[r2SCAN+rVV10] C₁₀H₁₀N₄O₆ in #43: average Bader charge of C = 0.20 e, average Bader charge of H = 0.25 e, average Bader charge of O = -0.58 e, average Bader charge of N = -0.25 e
[r2SCAN] BaAg₂Zn in #166: average Bader charge of Ba = 1.24 e, average Bader charge of Ag = -0.62 e, average Bader charge of Zn = 0.00 e
[r2SCAN] Li₃Mg₂F₇ in #36: average Bader charge of Li = 0.92 e, average Bader charge of Mg = 1.79 e, average Bader charge of F = -0.91 e
[r2SCAN+rVV10] C₂₂H₁₆N₂ in #2: average Bader charge of C = 0.05 e, average Bader charge of N = -1.30 e
[r2SCAN] LaRhPF in #129: average Bader charge of La = 1.84 e, average Bader charge of Rh = -0.28 e, average Bader charge of P = -0.72 e, average Bader charge of F = -0.84 e
[r2SCAN] TlTiSbO₆ in #149: average Bader charge of Tl = 1.77 e, average Bader charge of Ti = 2.36 e, average Bader charge of Sb = 3.07 e, average Bader charge of O = -1.20 e
[r2SCAN+rVV10] AuGaTe₂ in #72: average Bader charge of Au = -0.20 e, average Bader charge of Ga = 0.68 e, average Bader charge of Te = -0.24 e
[r2SCAN] La2YSbO7 in Imma: average Bader charge of La = 2.17 e, average Bader charge of Y = 2.25 e, average Bader charge of Sb = 3.05 e, average Bader charge of O = -1.38 e
[r2SCAN+rVV10] Y8InS4 in I4/m: average Bader charge of Y = 1.14 e, average Bader charge of In = -2.14 e, average Bader charge of S = -1.75 e
[r2SCAN+U] CaW2O6 in C2/m: average Bader charge of Ca = 1.68 e, average Bader charge of W = 2.86 e, average Bader charge of O = -1.23 e
[r2SCAN] CaAu₃Al₂ in #62: average Bader charge of Ca = 1.49 e, average Bader charge of Au = -1.74 e, average Bader charge of Al = 1.87 e
[r2SCAN] Pt12AuSb3 in P4/mmm: average Bader charge of Pt = -0.27 e, average Bader charge of Au = 0.00 e, average Bader charge of Sb = 1.08 e
[r2SCAN] K₄Au₈Ga in #12: average Bader charge of K = 0.78 e, average Bader charge of Au = -0.46 e, average Bader charge of Ga = 0.58 e
[r2SCAN] La2YIn in P4/mmm: average Bader charge of La = 0.49 e, average Bader charge of Y = 0.95 e, average Bader charge of In = -1.92 e
[r2SCAN] Yb₃Pt₂Ga₉ in #71: average Bader charge of Yb = 1.38 e, average Bader charge of Pt = -1.27 e, average Bader charge of Ga = -0.18 e
[r2SCAN] Hf₃NiPd₃As₄ in #6: average Bader charge of Hf = 1.73 e, average Bader charge of Ni = -0.09 e, average Bader charge of Pd = -0.53 e, average Bader charge of As = -0.87 e